DFT results

Within r2SCAN, tungsten replacing molybdenum (site 1 of 2) in monoclinic TaMo₃N₄ (space group C2/m) (16.7% W-doped) is found to have a DOS within ~0.4 eV of EF of 0.397 states/eV per atom.